Calculated properties

With HSE06 hybrid DFT, we obtain for luzonite-type In0.25Ga0.75As (temperature: 300) a lattice thermal conductivity along the most conductive direction at 300 K from the Boltzmann transport equation with HSE06 of 25.30 W/m·K, an isotropic average of κ_l at 300 K in the absence of isotopic disorder (HSE06 Boltzmann transport calculation) of 25.54 W/m·K, a 4ph share of the total scattering rate of heat-carrying phonons at 300 K (HSE06 phonon BTE) of 10.2 %, a Λ_50 at 300 K (phonon BTE, HSE06) of 273.8 nm, a κ_ph(300 K) along a from HSE06 Boltzmann transport calculations of 25.30 W/m·K and a bb component of the lattice thermal conductivity tensor at 300 K (BTE with HSE06 force constants) of 25.30 W/m·K. Calculations on P-3m1 La2O3(0001) on Fm-3m LiF(100) with r2SCAN+rVV10 with HSE06 band edges yield a valence band lineup (La2O3 measured from LiF) of 3.02 eV and a conduction band lineup (La2O3 measured from LiF) of -3.56 eV. Calculations on orthorhombic Na2YWO4(PO4) (space group Ibca) with r2SCAN meta-GGA yield an E_form of -2.76 eV/atom. With HSE06 hybrid DFT, we obtain for tetragonal SiAs12O20 (space group I-4) an E_form of -1.33 eV/atom.